First-principles data

formula; symmetry; system; method; cleavage energy [J/m2]
NiC4N2H8O4; C2/m, no. 12; two-dimensional structure, 1 monolayer; rVV10; 0.55